Computed values

Calculations on V₃Ni₅C₂ (P4/mbm) with DFT-PBE yield a conventional cell volume (20 atoms) of 205.4 Å³ and a volume per atom of 10.27 Å³. With MACE-MPA-0 (machine-learned potential), we obtain for Pd₃PtSe₄S₄ (P1̄) (remark: doubtful: it relaxed to a cell whose proportions differ from the given one's by over 8%) a unit-cell volume (12 atoms) of 282.2 Å³.